Computed values

Within r²SCAN+rVV10 with HSE06 band edges, an arsenic vacancy (VAs) in K3Al2As3 (space group #11) (2e site, x = 0.67, y = 0.25, z = 0.26, in the growth limit that most favours the defect) is found to have a formation energy with Fermi level in mid gap of 0.90 eV.